{"compound": "RuIn2", "space_group": "Fddd", "method": "PBEsol+DMFT", "electronic heat capacity coefficient [mJ/(mol K²)]": 0.597}
{"compound": "Zr4TiN5", "space_group": "R-3m", "method": "PBEsol+DMFT", "electronic heat capacity coefficient [mJ/(mol K²)]": 8.43}
{"compound": "PdCo2InSb", "space_group": "P3m1", "method": "PBEsol+DMFT", "electronic heat capacity coefficient [mJ/(mol K²)]": 9.995}
{"compound": "Sc2CoGa", "space_group": "P4/mmm", "method": "PBEsol+DMFT", "electronic heat capacity coefficient [mJ/(mol K²)]": 12.448}
{"compound": "Hf4Ni4Bi3Sb", "space_group": "Fmm2", "method": "PBEsol+DMFT", "electronic heat capacity coefficient [mJ/(mol K²)]": 16.16}
{"compound": "Sc3NiGa3Ge2", "space_group": "P-62m", "method": "PBEsol+DMFT", "electronic heat capacity coefficient [mJ/(mol K²)]": 10.377}
{"compound": "VWZn", "space_group": "P3m1", "system": "-2% biaxial strain in the (11-20) plane", "method": "PBEsol+DMFT", "electronic heat capacity coefficient [mJ/(mol K²)]": 5.469}
{"compound": "VGeAs", "space_group": "I4mm", "method": "PBEsol+DMFT", "electronic heat capacity coefficient [mJ/(mol K²)]": 5.661}